According to vdW-DF-cx, Ir2GaAl [P4/mmm] has a lowest zone-center optical phonon frequency (negative if imaginary) of 90.00 1/cm.

At the DFT-r2SCAN level, Sc3Ag4Ge4 [Immm] shows a CIELAB lightness L* of 77, a CIELAB red-green coordinate a* of 1, a b* value of 0.00 and a chroma (C*ab) of 1.